DFT results

Compound  Space group  Case  Functional  Remark  Result  measured
Al2MgO4  #63  (0 0 1) surface plane, half a layer of O termination above Al  r2SCAN  -  empty surface states below conduction bottom 1.31 eV; tensile surface stress averaged over directions -2.3 N/m  -
Y5Rh4Cu  P4/mmm  -  r2SCAN  metallic, and in good metals electrons carry most of the heat  bulk over shear modulus 2.90; longitudinal sound speed 4.49 km/s; transverse sound speed 2.18 km/s; mean sound speed 2.45 km/s; Debye temperature 268 K; minimum lattice thermal conductivity 0.67 W/(m K)  -
TiCaLi2O4  #121  -  MACE-MPA-0 (machine-learned potential)  -  energy of formation -2.84 eV per atom  -
Hf4AlN3  #194  -  r2SCAN  -  volume 13.6 Å³ per atom  -
beta-MnNi  -  uniaxial [001] strain of +4.5%  MEAM (force field)  -  lowest optical phonon at the zone centre (negative if imaginary) 302.9 cm⁻¹  -
Sn3Li4O8  #166  -  HSE06  -  calculated band gap 4.43 eV  -
TaFeO4  #30  -  r2SCAN  -  Neel temperature 213 K; Curie Weiss temperature -447 K; magnon bandwidth 46 meV; slowest magnon speed 3.4 km/s  TaFeO4 (P42/mnm): Néel temperature = 180 K, Curie-Weiss temperature = -456 K
Sn2Ni4Ca3  #12  -  r2SCAN  -  reflectance (450 nm) 48 %; reflectance (550 nm) 47 %; reflectance (633 nm) 51 %; reflectance (650 nm) 51 %  -
PbC12N4H10Br2  #2  sulfur-on-nitrogen substitution (SN), site multiplicity 2, Wyckoff letter i, coordinates 0.49, 0.56, 0.47  r2SCAN+rVV10 with HSE06 band edges  further charges may be stable  transition level above valence band (+1/0) 0.66 eV; transition level below conduction band (+1/0) 1.83 eV  -
chalcopyrite BeSiAs2  -  (1 0 0) surface plane  r2SCAN  -  surface energy 1.11 J/m²  -
MoNi2O6  #182  -  r2SCAN+U  -  largest atomic moment 1.66 μB; magnetisation 0.20 T; lead of parallel spins over the best other order 216 meV per magnetic atom  -
cubic silicon(111)/tetragonal niobium dioxide (101) junction  -  -  r2SCAN+rVV10 with HSE06 band edges  -  valence offset (film less substrate) 0.55 eV  -
Zn2Au2Ba3As4  #164  uniaxial [1-100] strain of -1.5%  r2SCAN  -  mean transverse strain 0.426 %  -
Fe2Mn2Cr2GeSi  #115  -  r2SCAN  -  unscreened plasma energy of free electrons 2.95 eV; least unscreened plasma energy over polarisations 2.57 eV; lowest plasmon 17.95 eV; plasmonic quality −ε1/ε2 at 633 nm 0.05; sunlight absorbed by an opaque piece 43 %; daylight through a 10 nm film 19 %  -
LaAgTe2  P21/c  -  r2SCAN+rVV10  -  highest phonon frequency 161 cm-1; highest longitudinal phonon frequency at gamma 161 cm-1; mean phonon frequency 95 cm-1; Debye temperature of the mean phonon frequency 183 K; widest phonon gap 0 cm-1; zero point energy 17.7 meV/atom  -
Ga4InAu3Ca2  #115  -  r2SCAN  -  elastic constant (C11) 105 GPa; elastic constant (C12) 52.2 GPa; elastic constant (C13) 71.3 GPa; elastic constant (C33) 117 GPa; elastic constant (C44) 26.9 GPa; elastic constant (C66) 24.6 GPa  -